DFT results

Crystal & Space group & Theory & Result \\
\hline
Mg17La2 & #194 & r2SCAN meta-GGA & hull distance 0.0 meV/atom; E_coh 2.04 eV atom⁻¹; DOS at the Fermi level 0.43 per eV per atom; bare Sommerfeld coefficient 19.2 mJ/(mol K²); ρ_calc 2.44 g/cm^3 \\
Pd6BaSi4 & #187 & r2SCAN meta-GGA & hull distance 69 meV/atom; E_coh 4.77 eV atom⁻¹; DOS at the Fermi level 0.35 per eV per atom; bare Sommerfeld coefficient 9.0 mJ/(mol K²); ρ_calc 8.26 g/cm^3 \\
CoRuP4 & P2/m & r2SCAN meta-GGA & hull distance 34 meV/atom; E_coh 4.66 eV atom⁻¹; DOS at the Fermi level 0.16 per eV per atom; bare Sommerfeld coefficient 2.34 mJ/(mol K²); ρ_calc 5.71 g/cm^3 \\
NiVSb & #129 & r2SCAN meta-GGA & hull distance 6 meV/atom; E_coh 4.21 eV atom⁻¹; DOS at the Fermi level 0.52 per eV per atom; bare Sommerfeld coefficient 3.66 mJ/(mol K²); ρ_calc 8.23 g/cm^3; E_form (SOC) -0.251 eV atom⁻¹ \\